Compound	Symmetry	Theory	Result
PtNiCu3Al5	P4mm	DFT (PBEsol)	conventional cell volume (Z = 1) 129.2 Å³
Sn₂SiGeO₈	Imm2, #44	DFT (r2SCAN)	unit cell volume 248.6 Å³; number of formula units Z 2; volume per atom 10.36 Å³